* Sc5Ni2Te in I4/mcm, #140: DFT-r2SCAN energy above hull 11 meV/atom, cohesive energy 4.56 eV/atom, states at Fermi level 0.58 per eV per atom, unenhanced Sommerfeld coefficient 11.04 mJ/(mol K²), density 4.90 g/cm³, formation energy with spin-orbit coupling -0.589 eV/atom
* Zr4PtCu in Cmmm: DFT-r2SCAN energy above hull 31 meV/atom, cohesive energy 5.84 eV/atom, states at Fermi level 0.77 per eV per atom, unenhanced Sommerfeld coefficient 10.86 mJ/(mol K²), density 8.74 g/cm³, formation energy with spin-orbit coupling -0.444 eV/atom
* BaSr2RhO5 in Immm, #71: PBEsol+DMFT electronic heat capacity coefficient γ 20.448 mJ/(mol K²)
* SrAu3Ga in P6_3/mmc, #194: DFT-r2SCAN energy above hull 33 meV/atom, cohesive energy 3.56 eV/atom, states at Fermi level 0.31 per eV per atom, unenhanced Sommerfeld coefficient 3.70 mJ/(mol K²), density 11.29 g/cm³, formation energy with spin-orbit coupling -0.573 eV/atom
* RhPt in P4/nmm: DFT-PBEsol lowest optical phonon at the zone centre (negative if imaginary) 89.22 cm⁻¹, mean linear thermal expansion coefficient at 300 K 7.842 10⁻⁶/K, mean Grüneisen parameter at 300 K 2.383, heat capacity at constant pressure at 300 K 50.46 J/(mol K), entropy at 298.15 K 71.30 J/(mol K)
* L12 NpGa3: DFT-r2SCAN cohesive energy 3.65 eV/atom, states at Fermi level 0.49 per eV per atom, unenhanced Sommerfeld coefficient 4.64 mJ/(mol K²), density 9.57 g/cm³, formation energy with spin-orbit coupling -0.415 eV/atom
* Ti4FeZn3 in P4/mmm, #123: DFT-r2SCAN energy above hull 18 meV/atom, cohesive energy 3.71 eV/atom, states at Fermi level 0.36 per eV per atom, unenhanced Sommerfeld coefficient 6.88 mJ/(mol K²), density 6.17 g/cm³
* TiTa2W in P4/mmm: DFT-r2SCAN energy above hull 51 meV/atom, cohesive energy 7.15 eV/atom, states at Fermi level 0.97 per eV per atom, unenhanced Sommerfeld coefficient 9.20 mJ/(mol K²), density 14.39 g/cm³, formation energy with spin-orbit coupling -0.010 eV/atom
* La3CoAlS7 in P6_3, #173: DFT-r2SCAN volume at 300 K 23.03 Å³/atom, density at 300 K 4.37 g/cm³, static bulk modulus 58 GPa, bulk modulus at 0 K 57 GPa, bulk modulus at 300 K 55 GPa, heat capacity at constant pressure at 300 K 276 J/(mol K)
* Nb4Mo2C3As3 in C2/c, #15: DFT-r2SCAN energy above hull 46 meV/atom, cohesive energy 6.24 eV/atom, states at Fermi level 0.49 per eV per atom, unenhanced Sommerfeld coefficient 13.8 mJ/(mol K²), density 8.14 g/cm³
* SiO2 in Ama2, #40: DFT-PBEsol lowest optical phonon at the zone centre (negative if imaginary) 29.41 cm⁻¹, mean Grüneisen parameter at 300 K 0.774, heat capacity at constant pressure at 300 K 45.93 J/(mol K), entropy at 298.15 K 47.91 J/(mol K) [lab value: SiO2 (amorphous): heat capacity = 44.4 J/(mol K); SiO2 (phase not stated): standard entropy = 41.84 J/(mol K) (298 K); SiO2 (α, hexagonal, P3121): Grüneisen parameter = 0.7 (high-temperature value, thermal expansion)]
* NbAlB3 in Cmcm, #63: DFT-r2SCAN energy above hull 103 meV/atom, cohesive energy 6.12 eV/atom, states at Fermi level 0.26 per eV per atom, unenhanced Sommerfeld coefficient 3.05 mJ/(mol K²), density 5.31 g/cm³
* GdHgSbO in P4/nmm: DFT-r2SCAN energy above hull 181 meV/atom, cohesive energy 4.09 eV/atom, states at Fermi level 0.18 per eV per atom, unenhanced Sommerfeld coefficient 1.68 mJ/(mol K²), density 9.42 g/cm³, formation energy with spin-orbit coupling -1.644 eV/atom
* Ta2VRu in P4/mmm, #123: DFT-r2SCAN energy above hull 0.0 meV/atom, cohesive energy 7.07 eV/atom, states at Fermi level 0.43 per eV per atom, unenhanced Sommerfeld coefficient 4.08 mJ/(mol K²), density 13.7 g/cm³, formation energy with spin-orbit coupling -0.363 eV/atom
* Zr2CuZn6 in P-3m1: DFT-r2SCAN energy above hull 56 meV/atom, cohesive energy 2.92 eV/atom, states at Fermi level 0.50 per eV per atom, unenhanced Sommerfeld coefficient 10.53 mJ/(mol K²), density 7.53 g/cm³
* GaNbO4 in C2/m, #12: DFT-r2SCAN isochoric heat capacity (50 K) 12.0 J/(mol K), isochoric heat capacity (100 K) 42.6 J/(mol K), isochoric heat capacity (200 K) 87.6 J/(mol K), isochoric heat capacity (298 K) 111.0 J/(mol K), isochoric heat capacity (600 K) 136.8 J/(mol K), isochoric heat capacity (1000 K) 144.6 J/(mol K)
* HfMnGa2 in Pnma: DFT-r2SCAN energy above hull 0.0 meV/atom, cohesive energy 4.25 eV/atom, states at Fermi level 0.51 per eV per atom, unenhanced Sommerfeld coefficient 4.80 mJ/(mol K²), density 9.60 g/cm³, formation energy with spin-orbit coupling -0.430 eV/atom
* La8RuAg2 in C2/m: DFT-r2SCAN energy above hull 45 meV/atom, cohesive energy 4.12 eV/atom, states at Fermi level 1.07 per eV per atom, unenhanced Sommerfeld coefficient 27.8 mJ/(mol K²), density 6.84 g/cm³
* Ca2ScSbO6 in P21/c: DFT-r2SCAN vibrational entropy (50 K) 7 J/(mol K), vibrational entropy (100 K) 37 J/(mol K), vibrational entropy (200 K) 116 J/(mol K), vibrational entropy (298 K) 186 J/(mol K), vibrational entropy (600 K) 337 J/(mol K), vibrational entropy (1000 K) 458 J/(mol K)
* BaTa2O6 in Pbam: DFT-r2SCAN isochoric heat capacity (50 K) 36.9 J/(mol K), isochoric heat capacity (100 K) 81.9 J/(mol K), isochoric heat capacity (200 K) 142.2 J/(mol K), isochoric heat capacity (298 K) 173.7 J/(mol K), isochoric heat capacity (600 K) 207.9 J/(mol K), isochoric heat capacity (1000 K) 217.8 J/(mol K)
* trirutile-type Al2TeO6: DFT-r2SCAN isochoric heat capacity (50 K) 6.3 J/(mol K), isochoric heat capacity (100 K) 34.2 J/(mol K), isochoric heat capacity (200 K) 100.8 J/(mol K), isochoric heat capacity (298 K) 146.7 J/(mol K), isochoric heat capacity (600 K) 198.9 J/(mol K), isochoric heat capacity (1000 K) 214.2 J/(mol K)
* CrPd12Ag3 in P4/mmm, #123: DFT-r2SCAN energy above hull 11 meV/atom, cohesive energy 3.89 eV/atom, states at Fermi level 1.22 per eV per atom, unenhanced Sommerfeld coefficient 45.9 mJ/(mol K²), density 11.24 g/cm³
* Mg2RhNiSb2 in Ibam, #72: PBEsol+DMFT electronic heat capacity coefficient γ 10.878 mJ/(mol K²)
* La2ZnIn3 in Pmm2, #25: DFT-r2SCAN energy above hull 29 meV/atom, cohesive energy 3.36 eV/atom, states at Fermi level 0.59 per eV per atom, unenhanced Sommerfeld coefficient 8.40 mJ/(mol K²), density 6.99 g/cm³